Simulation summary

| compound | symmetry | functional | result |
|---|---|---|---|
| ordered In0.25Ga0.75 | Pmn21, orthorhombic | r2SCAN | total magnetic moment per atom 0.00 μB/atom |
| Ga2BP3 | P3m1 | r2SCAN | theoretical band gap 1.08 eV |
| VFe3GeTe2 | P63/mmc, hexagonal | r²SCAN+rVV10 | D_calc 7.41 g cm⁻³; energy relative to the most stable decomposition products 147 meV per atom; E_coh 4.25 eV atom⁻¹; DOS at E_F 0.41 per eV per atom |
| CsSbB6O12 | R3, rhombohedral | HSE06, on the structure from r²SCAN+rVV10, of the electrons alone, at long wavelengths | refractive index n (HSE06) 1.543; HSE06 birefringence 0.147 |